Formula	Space group	System	Method	Remark	Result	experimental value
cubic K2Te (dipotassium telluride)	Fm-3m	V_Te	r²SCAN+rVV10 with HSE06 band edges	further charges may be stable	spectral width of the emission at T = 300 K (e⁻ capture, initial q = +2) 0.42 eV	-
monoclinic ScAg2Te3	C2/m	-	r²SCAN+rVV10	-	worst-axis ρ0λ 67.1 ×10⁻¹⁶ Ω m²	-
orthorhombic InScMnSe3	Cmcm	-	r²SCAN+rVV10	-	computed E_gap 1.11 eV	-
RaPb3F8	I4/mmm	-	DFT-r2SCAN	-	mh* (ab plane) 6.2 mₑ; hole eff. mass (c direction) 5.2 mₑ	-
3R-Nb2CS2	-	-	rev-vdW-DF2	-	formation energy per atom -1.05 eV per atom	-
karrooite (magnesium dititanate)	Cmcm	-	revPBE+D3	-	aggregate shear modulus 71.1 GPa; aggregate Young's modulus 187 GPa; isotropic Poisson ratio ν 0.312; C11 315 GPa; C12 154 GPa; C13 104 GPa	Young's modulus 250 GPa (298 K)
cubic YKCs2F6	Fm-3m	free holes	r²SCAN + spin-orbit coupling	The holes are so heavy that they may hop rather than move in bands, which the calculation assumes	maximum power factor divided by relaxation time at 300 K 13 ×10¹⁰ W/(m K² s); maximum power factor divided by relaxation time at 600 K 13 ×10¹⁰ W/(m K² s); maximum power factor divided by relaxation time at 900 K 11 ×10¹⁰ W/(m K² s)	-
monoclinic Co3Dy2Si5	C2/c	-	DFT-r2SCAN	4f moments left out	d ln M/d ln V 4.14; inverse volume compressibility 150 GPa	-